When the (010) face of SrZn$_2$Al$_5$ [Immm] (film 11.0 angstroms in thickness) is calculated with r2SCAN (remark: doubtful), the N(E) within ~0.2 eV of E$_F$ is 0.291 states/eV per atom.
When CaFePdGe2 [I-4m2] is calculated with PBEsol (remark: not the ground state), the N(E) within ~0.2 eV of E$_F$ is 0.782 states/eV per atom, the degree of spin polarisation around E$_F$ is -16.26 %, the elastic stiffness constant C$_{11}$ is 67.12 GPa, the elastic stiffness constant C$_{12}$ is -37.34 GPa, the elastic stiffness constant C$_{13}$ is 80.71 GPa and the elastic stiffness constant C$_{33}$ is 153.1 GPa.
When SrCa$_2$Cu [P4mm] is calculated with HSE06, the N(E) within ~0.2 eV of E$_F$ is 0.791 states/eV per atom and the mean carrier speed at the Fermi energy is 3.766 10⁵ m/s.
We ran HSE03 on NiAs-type SnCu (ε$_{biax}$ = +2.4% in the (10-10) plane, all other strains zero) (remark: doubtful: the k-mesh, or the interpolation on it, may be too coarse) and found that its N(E) within ~0.2 eV of E$_F$ is 0.302 states/eV per atom and its mean carrier speed at the Fermi energy is 12.38 10⁵ m/s.
When CaNiO$_2$ [P4/mmm] (4 GPa) is calculated with PBEsol, the N(E) within ~0.2 eV of E$_F$ is 0.587 states/eV per atom, the mean carrier speed at the Fermi energy is 2.479 10⁵ m/s, the degree of spin polarisation around E$_F$ is -48.85 % and the largest on-site spin moment is 0.334 μ_B.
We ran HSE06 on CsCl-type PdIn (-3% isotropic strain within the (111) plane) and found that its N(E) within ~0.2 eV of E$_F$ is 0.247 states/eV per atom, its mean carrier speed at the Fermi energy is 14.21 10⁵ m/s, its strain energy E$_s$ is 17.11 meV per atom and its mean in-plane stress σ$_∥$ (positive = tensile) is -6.307 GPa.
When Y$_3$Si$_2$ [P4/mbm] (at the lattice parameters of Sc$_3$Si$_2$) is calculated with r2SCAN, the N(E) within ~0.2 eV of E$_F$ is 0.728 states/eV per atom.
When Ni$_5$Au [P4/mmm] is calculated with PBEsol, the N(E) within ~0.2 eV of E$_F$ is 1.590 states/eV per atom, the degree of spin polarisation around E$_F$ is -75.14 %, the Hill-averaged shear modulus G$_H$ is 78.78 GPa, the E$_{Hill}$ is 210.4 GPa, the elastic stiffness constant C$_{11}$ is 330.6 GPa and the elastic stiffness constant C$_{12}$ is 141.8 GPa.